DFT-PBEsol predicts that Au2Ag4Sn3 (P-1) has a unit-cell volume of 177.1 Å³, a number of formula units Z of 1 and a volume per atom of 19.68 Å³.